Task: estimate the HSE06+D3 result for BiSeBr (P21/m).
Answer: cell volume V 200.0 Å³ and number of formula units Z 2

Q: What does PET-OMat-S (machine-learned potential) give for ZrAu (Cmcm)?
A: The unit cell volume is 162.6 Å³ and the number of formula units Z is 4.

Q: What does MACE-MPA-0 (machine-learned potential) give for Ti2TaWN4 (P3m1)?
A: The conventional cell volume (Z = 1) is 80.34 Å³ and the volume per atom is 10.04 Å³.

Task: estimate the r2SCAN result for beta-diantimony tetroxide (C2/c).
Answer: conventional cell volume (24 atoms) 309.1 Å³

Task: estimate the r2SCAN result for Li₈Mg₄Hg₃ZnP₈ (P4̄m2).
Answer: conventional cell volume 431.3 Å³, number of formula units Z 1 and volume per atom 17.97 Å³

Task: estimate the HSE06+D3 result for HgBeTe2 (I-42d).
Answer: unit cell volume 423.7 Å³ and number of atoms in the cell 16

Q: What does PBEsol give for Cd₂HgZn₂S₅ (R3m)?
A: The cell volume V (hexagonal axes) is 676.4 Å³ and the number of atoms in the cell is 30.

Task: estimate the r²SCAN+rVV10 result for Zn₂TcBr₈ (C2/m).
Answer: unit-cell volume (Z = 2) 635.6 Å³

Q: What does HSE06+D3 give for BiSF (R3m)?
A: The volume of the conventional unit cell (hexagonal axes, 9 atoms) is 187.1 Å³ and the volume per atom is 20.79 Å³.

Task: estimate the r²SCAN+rVV10 result for MgZnSe₂ (P4̄m2).
Answer: volume of the conventional unit cell (4 atoms) 96.76 Å³

Task: estimate the LDA result for FeCoPt (C2/m).
Answer: unit cell volume (Z = 4) 145.4 Å³

Q: What does PET-MAD-S 1.6 (machine-learned potential) give for Ag3Al4 (Amm2)?
A: The unit cell volume is 235.5 Å³ and the number of atoms in the cell is 14.